Calculated properties

Formula	Space group	Method	Calculated band gap [eV]
Sc3O	P6322	r2SCAN+rVV10	0.00